First-principles data

crystal & symmetry & case & functional & cell spin magnetic moment [Bohr magnetons] & maximum local spin moment [Bohr magnetons] \\
\hline
Al2SiO5 & Pnnm & Bi substituting for Si, 1 in 4 & DFT (r2SCAN) & 1 & 0.215 \\